Calculated properties

ZnTe in R3m, no. 160 by HSE -> calculated E_gap 2.3 eV; vs observed: ZnTe (cubic, F-43m): band gap = 2.25 eV (300 K)
TeP2O6F2 in P-3, no. 147, -1% (0001) biaxial strain by HSE06+D3 -> calculated E_gap 5.2 eV
Ti2Te in Cmcm by HSE -> calculated E_gap 0.0 eV
RhPt2Si in C2/m, no. 12 by r²SCAN -> calculated E_gap 0.0 eV
NbVSi in P4/nmm, no. 129 by SCAN -> calculated E_gap 0.0 eV
Ge2S3 in R-3, no. 148 by vdW-DF2 -> calculated E_gap 0.2 eV
K2PaTaO6 in P4mm, no. 99 by HSE -> calculated E_gap 4.9 eV
TaCu2Al in P4mm, (110) surface, 8.0 Å film by HSE -> calculated E_gap 0.0 eV
Ba2MgAu4In3 in P-4m2, no. 115 by r²SCAN -> calculated E_gap 0.0 eV
Ge5Si4C in Imm2, no. 44, P = 2.5 GPa by GFN1-xTB (tight binding) -> calculated E_gap 0.0 eV
Cs2AsTe3 in P21/c, no. 14 by r2SCAN+rVV10 -> calculated E_gap 1.0 eV
GaAl2As3 in Cc, no. 9 by HSE -> calculated E_gap 2.1 eV
CsAuP in Cmce, no. 64 by HSE -> calculated E_gap 1.4 eV
LiAg3TiSe4 in P-43m by HSE -> calculated E_gap 2.1 eV
Ba2TlNbO6 in R-3, no. 148 by HSE -> calculated E_gap 3.7 eV
HoNiBi in F-43m, no. 216 by r2SCANh (remark: 4f levels left out) -> calculated E_gap 0.6 eV
CH3KO4S in P21/c, no. 14 by HSE -> calculated E_gap 7.7 eV
SrNiS2 in P4/nmm by HSE -> calculated E_gap 0.3 eV
NaLuO2 in P63/mmc, no. 194 by TASK -> calculated E_gap 5.9 eV
Gd4Sc4W3MoO24 in P1, no. 1 by HSE -> calculated E_gap 4.2 eV
Pb2ScBiO6 in Fm-3m, no. 225, at the lattice parameters of Ba2ScBiO6 by RS-DDH -> calculated E_gap 3.4 eV
Ag3InCl2F6 in C2/m by HSE -> calculated E_gap 0.6 eV
MgGa2SiAs4 in Aem2, no. 39 by GW (G0W0 from r2SCAN) -> calculated E_gap 1.2 eV
La8Au2Ga in C2/m, no. 12 by r²SCAN -> calculated E_gap 0.0 eV
Pt5InP in P4/mmm by HSE -> calculated E_gap 0.0 eV
GaAl3SbAs3 in R3m, no. 160 by GW (G0W0 from HSE06) -> calculated E_gap 1.3 eV
W3Al in Pm-3n, no. 223 by r²SCAN -> calculated E_gap 0.0 eV
CsTlBr3 in R-3 by HSE -> calculated E_gap 1.0 eV
SrCoCu2O4 in P4/mmm by HSE -> calculated E_gap 0.0 eV
Zr4PdNi in I422, no. 97 by optB88-vdW -> calculated E_gap 0.0 eV
NaCuCoSe2 in P3m1, no. 156 by r²SCAN -> calculated E_gap 0.0 eV
La2Sc in Cmcm, no. 63 by GGA-PBEsol -> calculated E_gap 0.0 eV